Simulation summary

diamond-cubic C, diffusion of interstitial Hf, charge state 0
functional: HSE06
remark: In earlier runs, with the minimum in another orientation, r2SCAN's value in the smaller cell differed from the larger cell's by 0.27 eV
3D migration barrier: 3.27 eV

Ge, diffusion of interstitial As, charge state 0, unpaired electrons: 1
functional: HSE06
3D migration barrier: 0.12 eV